First-principles data

V (space group No. 191) | HSEsol | softest optical mode frequency at q = 0 (negative if unstable) -125.0 cm-1
NbW2Se2S4 (space group R3m) | r²SCAN+rVV10 | bulk-to-shear modulus ratio 1.58 | longitudinal sound velocity 3.80 km/s | shear wave velocity 2.23 km/s | average acoustic velocity 2.47 km/s | Debye temperature θD 274 K | theoretical minimum κL 0.64 W/m-K